First-principles data

Sr2Pt4InGa3 (#115)
functional: r2SCAN
conventional cell volume: 206.0 Å³
number of formula units Z: 1

K2Mg2SbAs (#99)
functional: r2SCAN+rVV10
conventional cell volume: 173.1 Å³
number of formula units Z: 1

AuGaS2 (I-42d)
functional: vdW-DF3-opt2
conventional cell volume: 341.3 Å³
number of atoms in the cell: 16

Cu2ScGaO4 (#10)
functional: HSE06
conventional cell volume: 95.20 Å³
number of atoms in the cell: 8